Task: estimate the r2SCAN meta-GGA result for Be₂Al₂O₅ in C2/c.
Answer: volume of the conventional unit cell (36 atoms) 286.6 Å³ and volume per atom 7.960 Å³